1. pyrite CuS₂ (110)/orthorhombic Nb₅B₆ (010) interface: r²SCAN+rVV10 work per unit area to separate the interface into two free surfaces 3.99 J m⁻², shortest interatomic distance across the interface 2.00 angstrom, CPD 1.36 eV
2. NbWGe₄(110) surface in C2/m, 9.3 Å film: LDA work function φ 4.89 eV